Computed values

We ran r²SCAN, harmonic, at constant volume on Li2ScHfN3 [P21/m] and found that its harmonic heat capacity at 298 K by r2SCAN is 124.6 J/(mol K).
When ordered Mg$_{0.75}$Hg$_{0.25}$Te [P$\bar{4}$3m] is calculated with r²SCAN+rVV10, harmonic, at constant volume, the harmonic heat capacity at 298 K by r2SCAN is 47.4 J/(mol K).
When Sc$_5$InGe$_2$ [I4/mcm] is calculated with r2SCAN, the energy above hull is 43 meV/atom, the cohesive energy is 4.52 eV/atom, the states at Fermi level is 0.50 per eV per atom, the unenhanced Sommerfeld coefficient is 9.36 mJ/(mol K²) and the density is 4.67 g/cm³.
We ran PBEsol+DMFT on Mg3TiRh4 [P4/mmm] and found that its electronic heat capacity coefficient γ is 8.064 mJ/(mol K²).